Simulation summary

r2SCAN+D4 gives Cu2SiO4 (I-42d) (+1.6% biaxial strain in the (001) plane) a density of states within about 0.4 eV of the Fermi level of 0.416 states/eV per atom, a spin polarisation near the Fermi level of -76.07 %, a largest spin moment on one atom of 0.709 μB, an energy relative to the unstrained cell of 0.499 meV/atom and a mean in-plane stress, positive in tension of 0.311 GPa.

r²SCAN predicts that Ta$_5$NbMo$_4$ (P4/mmm, No. 123) has a reflectance (450 nm) of 50 %, a reflectance (550 nm) of 50 %, a reflectance (633 nm) of 55 % and a reflectance (650 nm) of 56 %.

r2SCAN+rVV10 with HSE06 band edges predicts that a substitutional O impurity at the Bi site in Ba$_2$ZnBi$_2$ (Ibam, No. 72) has a zero phonon line (hole capture at charge 0) of 0.37 eV and a classical barrier to nonradiative capture (hole capture at charge 0) of 0.00 eV.

r²SCAN predicts that MnP-type NiGe has a mean phonon frequency (Ni) of 192 cm-1 and a mean phonon frequency (Ge) of 179 cm-1.

HSE gives a neutral Au vacancy (12-fold site) in CaAu6Ge2 (P4/mmm) (36-atom cell, from the pure elements) (remark: doubtful: it includes the strain energy of another functional's geometry) a formation energy of 0.3 eV.

r²SCAN gives CdZnSi2P4 (I-4) (at 600 K) a median free path (heat carriers) of 160 nm, a median speed (heat carriers) of 3.1 km/s and a median lifetime (heat carriers) of 41 ps.

r²SCAN gives Mg$_3$ZnGa$_3$ (C2/m, No. 12) a formation energy of -0.1 eV per atom.

r²SCAN gives CaAu4ZnIn2 (R-3m) a field gradient Vzz (Ca) of 0.42 ×10²¹ V/m², a field gradient's asymmetry (Ca) of 0.00, a quadrupole coupling size (Ca) of 0.410 MHz, a highest NQR line (Ca) of 0.088 MHz, a field gradient Vzz (Zn) of 2.89 ×10²¹ V/m² and a field gradient's asymmetry (Zn) of 0.00.